Calculated properties

Compound, Symmetry, System, Method, Remark, Result
PtS4Sn, "Imma, #74", -, PET-MAD-S 1.6 (machine-learned potential), -, lowest optical phonon at the zone centre (negative if imaginary) 74.09 cm⁻¹; mean lattice thermal conductivity at 300 K 13.12 W/(m K); mean lattice thermal conductivity at 300 K with a single isotope of each element 13.41 W/(m K)
O16P4Sm3Tb, "Cm, #8", -, r²SCAN, -, energy of formation -3.28 eV per atom
Al12Cu3Nb8Ni, "R-3m, #166", -, r²SCAN, -, volume 15.0 Å³ per atom
As4Li7V, "C2/c, #15", -, r²SCAN, -, volume 17.8 Å³ per atom
Ca2SSn, "R-3m, #166", -, r2SCAN+rVV10, -, colour CIELAB (L*) 73; colour CIELAB (a*) 0.00; colour CIELAB (b*) 12; colour CIELAB (C*) 12
Ga4O8Ti, "C2/m, #12", "Ni_Ga defect, Wyckoff 4i, x = 0.24, y = 0, z = 0.64, growth conditions giving the defect its lowest formation energy", r2SCAN with HSE06 band edges, further charges may be stable, formation energy with Fermi level at valence band top (charge 0) 0.99 eV; formation energy with Fermi level at valence band top (charge -1) 3.03 eV
Cu4Ge3SiO12, Pmm2, -, r2SCAN+U+rVV10, -, largest spin moment within a sphere 0.73 μB; best other order less best altermagnet -8.0 meV per magnetic atom
SSe3Sr4, "Cmmm, #65", -, B3PW91, -, calculated smallest direct gap 3.554 eV
Ba10N5IBr4, R-3m, -, r2SCAN+rVV10, -, field gradient Vzz (I) 14.8 ×10²¹ V/m²; field gradient's asymmetry (I) 0.00; quadrupole coupling size (I) 246 MHz; highest NQR line (I) 73.8 MHz
Cr2NiRh2, "C2/m, #12", -, r²SCAN, -, absorption of a small sphere in water (400 to 700 nm) 9.1 μm²/μm³; absorption of a small sphere in water (700 to 1350 nm) 2.3 μm²/μm³
Zr(HPO4)2·H2O, "P21/c, #14", "V_O defect, site 4e, (x, y, z) = (0.26, 0.73, 0.77), μ limit with the lowest defect E_form", r2SCAN+rVV10 with HSE06 band edges, "further charges may be stable; The perfect crystal gains by a distortion that a defect or a carrier set off in another calculation, so it is probably unstable at 0 K, and these numbers are for the undistorted form", formation energy with Fermi level at valence band top (charge 0) 1.67 eV
B4TaY, "P6/mmm, #191", -, r²SCAN, -, bulk modulus 233 GPa
K5AgBi2, R-3m, -, r2SCAN+rVV10, -, isochoric specific heat at 298 K 0.272 J/(g K)
Ca(AsF6)F, P-1, -, r²SCAN, -, quadrupole coupling size (As) 43.3 MHz; highest NQR line (As) 21.8 MHz
Ag2AuBi, "P4/mmm, #123", -, r²SCAN, -, "electrons per atom (filled shells, Bi 6p) 3.6; band centre from the Fermi level (filled shells, Bi 6p) -3.60 eV"
Ba2Cd2As3, C2/m, "Cu substituting for Cd (site 2 of 2), 1 in 12", r²SCAN, doubtful: a label or description may not fit the structure that was computed, mean distance from the doped site to its 4 nearest neighbours 2.597 Å